Simulation summary

amorphous Sn33.33O66.67, silver interstitial, averaged over sites | HSE06 hybrid DFT (remark: this method missed its lab check; a learned potential made the glass) | vertical defect level above Ev, charge state +1 to +2 0.10 eV | EC − Et, vertical transition +1 → +2 2.20 eV
amorphous HfSiO4, Mo on Hf's site, mean over sites | HSE06 hybrid DFT (remark: this method missed its lab check; a learned potential made the glass) | vertical defect level above Ev, charge state 0 to +1 1.54 eV | EC − Et, vertical transition 0 → +1 4.40 eV | vertical defect level above Ev, charge state 0 to -1 5.25 eV | EC − Et, vertical transition 0 → -1 0.68 eV | vertical defect level above Ev, charge state -1 to 0 2.43 eV | EC − Et, vertical transition -1 → 0 3.51 eV
amorphous Si42.86N57.14, substitutional selenium impurity at the nitrogen site, averaged over sites | HSE06 hybrid DFT (remark: this method missed its lab check in oxides; a learned potential made the glass; only 1 of 6 sites gave a value) | vertical defect level above Ev, charge state +1 to +2 -0.33 eV | EC − Et, vertical transition +1 → +2 4.80 eV
amorphous Hf2Si2O5N2, F on N's site, mean over sites | HSE06 hybrid DFT (remark: this method missed its lab check in oxides; a learned potential made the glass; only 3 of 6 sites gave a value) | vertical defect level above Ev, charge state +1 to +2 0.88 eV | EC − Et, vertical transition +1 → +2 3.49 eV | vertical defect level above Ev, charge state -1 to 0 2.88 eV | EC − Et, vertical transition -1 → 0 1.49 eV